DFT results

strontium bismuth oxide Sr4Bi6O19 (I23, No. 197); r²SCAN; clamped-ion dielectric permittivity ε(∞): 4.47; ionic contribution to the dielectric constant: 9.56; index of refraction (n): 2.11; n_max − n_min: 0.000; normal-incidence reflectance below the band gap: 0.128; electronic part of the polarisability (α_el): 58.7 Å³ per formula unit
Ag2CdSiTeS3 (Cm); r²SCAN; highest longitudinal piezoelectric constant e: 0.30 C m⁻²; largest longitudinal piezoelectric modulus d: 8.3 pC/N; max. shear d coefficient: 16.8 pC/N; absolute hydrostatic piezoelectric constant d_h: 1.0 pC/N; longitudinal g_max: 94.2 mV m/N; largest squared thickness coupling factor: 1.2 %
Y-Pt-Sn compound YPt5Sn2 (Immm, No. 71); r²SCAN; ε_1 at 633 nm: -0.13; imaginary part of the dielectric function at 633 nm: 19
strontium metaantimonate (SrSb2O6) (P63/mcm, No. 193); r²SCAN; highest lattice vibrational frequency: 695 cm^-1; highest LO phonon frequency at Γ: 695 cm^-1; average phonon frequency: 378 cm^-1; equivalent Debye temperature for the first phonon frequency moment: 725 K; largest frequency gap in the phonon band structure: 98 cm^-1; zero-point energy: 70.3 meV per atom
hexagonal close-packed thallium metal; PBEsol; bulk elastic modulus: 37 GPa [experiment: bulk modulus = 35.9 GPa (hcp)]
C12H12Cl2CoN2 (P-1); r2SCAN+rVV10; energy above the convex hull: 182 meV per atom; cohesive energy: 4.90 eV atom⁻¹; density: 1.68 g cm⁻³
Bi2DyIO4 (P4/mmm, No. 123), Pb atom occupying a Bi lattice site, growth conditions giving the lowest defect formation energy; r2SCAN with HSE06 band edges; formation energy for E_F in the middle of the band gap: 0.26 eV
lanthanum orthovanadate (LaVO4) (P4/nbm, No. 125), (100) surface, film thickness 8.6 Å; HISS (remark: doubtful: it includes the strain energy of another functional's geometry); E_surf: 0.48 J/m²
KHBr2 (I4/mcm), (100) surface, 7.3 Å film; HSE06; calculated minimum direct energy gap: 5.811 eV
magnesium zinc selenide MgZn2Se3 (Cc, No. 9); r2SCAN+rVV10; formation energy from the elements: -1.02 eV atom⁻¹
Cd2Zn3S4Te (R3m); PBEsol; formation energy from the elements: -0.59 eV atom⁻¹
rubidium scandium neptunium telluride Rb4ScNp3Te8 (R-3m, No. 166); r2SCAN+rVV10; Sc magnetic moment: 0.03 μB; Np magnetic moment: 3.85 μB
bismuth manganese protactinium oxide BiMnPaO6 (P312, No. 149); r2SCAN+U; energy offset ΔE to the next same-spin valence band: 0.46 eV
cobalt uranium selenide CoUSe3 (Pnma, No. 62); r²SCAN; electric field gradient (EFG) V_zz at cobalt nuclei: -2.59 ×10²¹ V/m²; (V_xx − V_yy)/V_zz at the Co site: 0.52; magnitude of C_Q(Co): 26.3 MHz; highest nuclear quadrupole resonance frequency of cobalt: 5.48 MHz
Mg3Al2P4 (C2/c); HSE06; calculated E_g: 1.93 eV
lanthanum silver nitride La3AgN3 (P4/mmm, No. 123); r²SCAN; width of the hyperbolic region: 0.34 eV; mean ε2 over 800–2500 nm (interband only, no Drude term): 6.5
amorphous Si50Li23Al15Sr12 oxide; r2SCAN+rVV10 (remark: a learned potential made the glass; this method failed its lab check; its conductivities tend to be low); harmonic Allen-Feldman heat conductivity at 300 K: 0.882 W/(m·K); thermal diffusivity D at T = 300 K: 0.433 mm²/s
Hg2P4SiSn (I-4, No. 82); HSE06; calculated minimum vertical gap between the valence and conduction bands: 1.17 eV
Al2CS (P-4m2, No. 115); HSE06+SOC; intrinsic σ/τ at 600 K: 3.5e-05 ×10¹⁸ per Ω m s; intrinsic σ/τ at 900 K: 0.0037 ×10¹⁸ per Ω m s
GaAl3N4 (C2/m), -1% biaxial strain in the (001) plane; PET-OMat-S (machine-learned potential); average volume per atom: 8.6 Å³/atom
hexagonal lanthanum(III) oxide, interstitial Zn (Zn_i) diffusion, charge state +2; HSE06 (remark: The lowest form's or the saddle's largest moves, in the smaller cell and then in HSE06, add up to over 0.8 Å, so HSE06's value is less sure); barrier to migration along the (0 0 1) plane: 0.26 eV
MnW5Se12 (P-62m); r2SCAN+rVV10; formation energy from the elements: -0.53 eV atom⁻¹
cesium barium vanadium chloride CsBa2VCl8 (P2/m, No. 10); r2SCAN+U+rVV10; minimum V–Cl interatomic distance: 2.37 angstrom; minimum Ba–Cl interatomic distance: 2.93 angstrom; minimum Cs–Cl interatomic distance: 3.63 angstrom
B4NP2Sb (P3m1, No. 156); MS-PBEl; formation energy from the elements: 0.17 eV atom⁻¹
rubidium calcium iron bromide RbCaFe2Br8 (P-1, No. 2); r2SCAN+U+rVV10 shifted to the HSE06 gap; calculated absorption onset energy minus bandgap: 0.85 eV; direct optical absorption onset E_onset at 10 μm⁻¹: 3.13 eV; α_dir(589 nm): 0.00 per μm; ideal solar conversion efficiency of a 0.5 micron thick PV cell without phonon-assisted absorption: 12.3 %
Rh2IrAu (P4/mmm); r²SCAN; mean Rh Bader volume: 13.8 Å³; mean Ir Bader volume: 14.7 Å³; mean Au Bader volume: 16.7 Å³
AlNO2Zn2 (Cmc21, No. 36), C atom occupying a N lattice site, in equilibrium with the competing phases the host would decompose into; r2SCAN with HSE06 band edges (remark: further charges may be stable); formation energy at the VBM for charge state +1: 3.71 eV; formation energy at the VBM for charge state 0: 4.85 eV; formation energy at the VBM for charge state -1: 7.04 eV
V2O5 (P4); r²SCAN; modulus of rigidity: 31 GPa; Young's modulus: 70 GPa
Ti2VO6 (Pnnm), at 300 K; r2SCAN+U; κ_L along a: 4.5 W/(m·K); LTC along the b-axis: 6.2 W/(m·K); lattice thermal conductivity along the c axis: 4.9 W/(m·K)
Sc6Rh5Ag (Immm); r²SCAN; reflectivity at 450 nm: 30 %; reflectivity at 550 nm: 43 %; reflectivity at 633 nm: 56 %; reflectivity at 650 nm: 57 %
rubidium yttrium scandium telluride Rb2YScTe4 (P2/m, No. 10); r2SCAN+rVV10; m_h* along a: 0.35 m0; m_h* along b: 0.35 m0; hole effective mass m_h* normal to the (001) plane: 2.7 m0
Zr2Si on c-BN(110); r²SCAN; specific interface energy γ_i: 2.88 J/m²